WTi3Bi6O18 (P1, No. 1) | r2SCAN shifted to the HSE06 gap | refractive index (589 nm, 37° from c): 2.44 | 589 nm refractive index along an indicatrix axis inclined at 33° to b: 2.47 | real part of the refractive index at 589 nm with the electric field 6° off the a axis: 2.51